Computed values

Q: What does r2SCAN+rVV10 give for orthorhombic lanthanum actinium antimonide La2AcSb3 (space group Immm)?
A: The energy above the ground-state hull is 9 meV/atom, the cohesive energy is 4.95 eV atom⁻¹, the DOS at EF is 0.05 per eV per atom, the bare Sommerfeld coefficient is 0.78 mJ/(mol K²), the calculated density is 6.66 g cm⁻³ and the formation enthalpy with spin-orbit coupling is -1.510 eV atom⁻¹.

Q: What does r2SCAN give for hexagonal Ca-Mn-Ga compound CaMn2Ga9 (space group P6/mmm)?
A: The energy above the ground-state hull is 109 meV/atom, the cohesive energy is 3.01 eV atom⁻¹, the DOS at EF is 0.36 per eV per atom, the bare Sommerfeld coefficient is 10.1 mJ/(mol K²) and the calculated density is 6.10 g cm⁻³.

Q: What does r2SCAN give for BaCuAl3 (space group I4mm)?
A: The energy above the ground-state hull is 78 meV/atom, the cohesive energy is 3.58 eV atom⁻¹, the DOS at EF is 0.42 per eV per atom, the bare Sommerfeld coefficient is 4.95 mJ/(mol K²) and the calculated density is 4.26 g cm⁻³.

Q: What does r2SCAN give for PtZn7 (space group Fm-3m)?
A: The energy above the ground-state hull is 69 meV/atom, the cohesive energy is 2.18 eV atom⁻¹, the DOS at EF is 0.21 per eV per atom, the bare Sommerfeld coefficient is 4.00 mJ/(mol K²), the calculated density is 9.69 g cm⁻³ and the formation enthalpy with spin-orbit coupling is -0.171 eV atom⁻¹.

Q: What does r2SCAN give for tetragonal Fe-Ni-Pt compound FeNi2Pt9 (space group P4/mmm)?
A: The energy above the ground-state hull is 20 meV/atom, the cohesive energy is 5.58 eV atom⁻¹, the DOS at EF is 1.15 per eV per atom, the bare Sommerfeld coefficient is 32.6 mJ/(mol K²), the calculated density is 18.52 g cm⁻³ and the formation enthalpy with spin-orbit coupling is -0.146 eV atom⁻¹.

Task: estimate the r2SCAN result for orthorhombic yttrium tin nitride Y3SnN (space group Cmcm).
Answer: energy above the ground-state hull 77 meV/atom, cohesive energy 5.25 eV atom⁻¹, DOS at EF 0.55 per eV per atom, bare Sommerfeld coefficient 6.45 mJ/(mol K²), calculated density 5.85 g cm⁻³ and formation enthalpy with spin-orbit coupling -1.170 eV atom⁻¹

Task: estimate the r2SCAN result for V8GaC4 (space group C2/m).
Answer: energy above the ground-state hull 41 meV/atom, cohesive energy 5.97 eV atom⁻¹, DOS at EF 0.69 per eV per atom, bare Sommerfeld coefficient 21.3 mJ/(mol K²) and calculated density 6.03 g cm⁻³

Q: What does r2SCAN give for LaGa (space group Pm-3m)?
A: The energy above the ground-state hull is 67 meV/atom, the cohesive energy is 4.01 eV atom⁻¹, the DOS at EF is 0.41 per eV per atom, the bare Sommerfeld coefficient is 1.94 mJ/(mol K²) and the calculated density is 6.45 g cm⁻³.

Q: What does r2SCAN give for orthorhombic lanthanum ruthenium phosphide La3Ru4P4 (space group Immm)?
A: The energy above the ground-state hull is 91 meV/atom, the cohesive energy is 5.69 eV atom⁻¹, the DOS at EF is 0.67 per eV per atom, the bare Sommerfeld coefficient is 17.3 mJ/(mol K²) and the calculated density is 7.67 g cm⁻³.

Task: estimate the r2SCAN result for hexagonal praseodymium copper silicide PrCuSi (space group P63/mmc).
Answer: energy above the ground-state hull 0.0 meV/atom, DOS at EF 0.44 per eV per atom, bare Sommerfeld coefficient 3.09 mJ/(mol K²) and calculated density 6.20 g cm⁻³

Q: What does r2SCAN give for Ca12Cu6Ga (space group Im-3)?
A: The energy above the ground-state hull is 60 meV/atom, the cohesive energy is 2.78 eV atom⁻¹, the DOS at EF is 0.76 per eV per atom, the bare Sommerfeld coefficient is 34.2 mJ/(mol K²) and the calculated density is 2.91 g cm⁻³.

Task: estimate the r2SCAN result for monoclinic Sc-Pt-Ga compound Sc2PtGa (space group P21/m).
Answer: energy above the ground-state hull 0.0 meV/atom, cohesive energy 5.18 eV atom⁻¹, DOS at EF 0.42 per eV per atom, bare Sommerfeld coefficient 4.00 mJ/(mol K²), calculated density 7.85 g cm⁻³ and formation enthalpy with spin-orbit coupling -1.032 eV atom⁻¹